First-principles data

formula & symmetry & functional & result & measured \\
\hline
NbPdCu intermetallic & P-6m2, no. 187 & DFT (r2SCAN) & shear modulus G 60.6 GPa; Young's modulus 165 GPa; Poisson's ratio ν 0.36; calculated density 9.90 g/cc; bulk modulus under hydrostatic loading 195 GPa; elastic anisotropy index Aᵁ 1.1 & - \\
Zr$_{4}$Co$_{2}$In$_{5}$ intermetallic & P2/m, no. 10 & DFT (r2SCAN) & shear modulus G 61 GPa; Young's modulus 151 GPa & - \\
CdI2-type SiS$_{2}$ & - & r2SCAN+rVV10 & shear modulus G 32.4 GPa; Young's modulus 78.9 GPa; Poisson's ratio ν 0.22; calculated density 2.79 g/cc; bulk modulus under hydrostatic loading 28.0 GPa; elastic anisotropy index Aᵁ 9.6 & SiS2 (orthorhombic, Ibam): density = 2.02 g/cm³ \\
Dy$_{3}$Ni$_{7}$Be$_{2}$ intermetallic & R-3m, no. 166 & DFT (r2SCAN) & shear modulus G 64 GPa; Young's modulus 167 GPa & - \\
Y$_{3}$Co$_{2}$Ga$_{9}$ intermetallic & Immm, no. 71 & DFT (r2SCAN) & shear modulus G 69.1 GPa; Young's modulus 167 GPa; Poisson's ratio ν 0.21; calculated density 7.00 g/cc; bulk modulus under hydrostatic loading 95.4 GPa; elastic anisotropy index Aᵁ 0.22 & - \\
silver indium selenide AgIn$_{6}$Se$_{7}$ & R-3, no. 148 & DFT (PBEsol) & shear modulus G 26 GPa; Young's modulus 69 GPa & - \\
Sc$_{4}$NiPt$_{2}$Ag intermetallic & R-3m, no. 166 & DFT (r2SCAN) & shear modulus G 41.0 GPa; Young's modulus 111 GPa; Poisson's ratio ν 0.35; calculated density 8.65 g/cc; bulk modulus under hydrostatic loading 125 GPa; elastic anisotropy index Aᵁ 0.16 & - \\
Zr$_{3}$Cu$_{5}$ZnIn intermetallic & R3m, no. 160 & DFT (r2SCAN) & shear modulus G 41 GPa; Young's modulus 111 GPa & - \\
VW$_{2}$Mo$_{3}$ intermetallic & Cmmm, no. 65 & DFT (r2SCAN) & shear modulus G 127 GPa; Young's modulus 331 GPa; Poisson's ratio ν 0.30; calculated density 12.8 g/cc; bulk modulus under hydrostatic loading 276 GPa; elastic anisotropy index Aᵁ 0.22 & - \\
CaPdCu$_{2}$Ga$_{4}$ intermetallic & R-3m, no. 166 & DFT (r2SCAN) & shear modulus G 35.8 GPa; Young's modulus 93.3 GPa; Poisson's ratio ν 0.30; calculated density 6.70 g/cc; bulk modulus under hydrostatic loading 77.0 GPa; elastic anisotropy index Aᵁ 2.0 & - \\
BaSrCuO3 & Imm2 & DFT (r2SCAN) & shear modulus G 48.6 GPa; Young's modulus 125 GPa; Poisson's ratio ν 0.29; calculated density 5.89 g/cc; bulk modulus under hydrostatic loading 97.3 GPa; elastic anisotropy index Aᵁ 0.15 & - \\
melilite-type Sm$_{2}$Be$_{2}$GeO$_{7}$ & - & DFT (r2SCAN) & shear modulus G 86.5 GPa; Young's modulus 221 GPa; Poisson's ratio ν 0.28; calculated density 6.12 g/cc; bulk modulus under hydrostatic loading 163 GPa; elastic anisotropy index Aᵁ 0.05 & - \\
ZnIn$_{2}$TeS$_{3}$ & P1, no. 1 & r2SCAN+rVV10 & shear modulus G 19.4 GPa; Young's modulus 50.0 GPa; Poisson's ratio ν 0.29; calculated density 4.70 g/cc; bulk modulus under hydrostatic loading 38.9 GPa; elastic anisotropy index Aᵁ 1.9 & - \\
tetragonal Mo2B & I4/mcm & DFT (r2SCAN) & shear modulus G 159 GPa; Young's modulus 406 GPa & - \\
Zr$_{2}$Co$_{3}$Zn intermetallic & R-3m, no. 166 & DFT (r2SCAN) & shear modulus G 62.9 GPa; Young's modulus 164 GPa; Poisson's ratio ν 0.30; calculated density 7.98 g/cc; bulk modulus under hydrostatic loading 133 GPa; elastic anisotropy index Aᵁ 0.49 & - \\
zirconium germanide Zr$_{5}$Ge$_{3}$ & P6$_{3}$/mcm, no. 193 & DFT (r2SCAN) & shear modulus G 80 GPa; Young's modulus 200 GPa & - \\
MnNi2 & Immm & DFT (r2SCAN) & shear modulus G 82 GPa; Young's modulus 211 GPa & - \\
Ba$_{3}$AlSn$_{3}$ intermetallic & C2/m, no. 12 & DFT (r2SCAN) & shear modulus G 19.4 GPa; Young's modulus 48.1 GPa; Poisson's ratio ν 0.24; calculated density 5.24 g/cc; bulk modulus under hydrostatic loading 30.3 GPa; elastic anisotropy index Aᵁ 0.48 & - \\
Fe$_{2}$Pd intermetallic & Fd-3m, no. 227 & DFT (r2SCAN) & shear modulus G 86 GPa; Young's modulus 221 GPa & - \\
(OF$_{2}$)(SF$_{6}$) & P1, no. 1 & r2SCAN+rVV10 & shear modulus G 5 GPa; Young's modulus 13 GPa & - \\
TlCuSe2 & I-42d & DFT (r2SCAN) & shear modulus G 20 GPa; Young's modulus 53 GPa & - \\
Zn6GeO8 & P-42m & DFT (r2SCAN) & shear modulus G 38 GPa; Young's modulus 104 GPa & - \\
sodium neptunium oxide Na$_{5}$NpO$_{6}$ & C2/m, no. 12 & DFT (r2SCAN) & shear modulus G 38.8 GPa; Young's modulus 95.8 GPa; Poisson's ratio ν 0.23; calculated density 4.83 g/cc; bulk modulus under hydrostatic loading 59.7 GPa; elastic anisotropy index Aᵁ 0.19 & - \\
CrNb2N3 & P-62m & DFT (r2SCAN) & shear modulus G 153 GPa; Young's modulus 388 GPa & - \\